DFT results

According to r2SCAN, TaIrAu [Imm2] has a L* (CIELAB colour) of 77, a colour parameter a* of 0.00, a CIELAB b* of -4 and a C* of 5.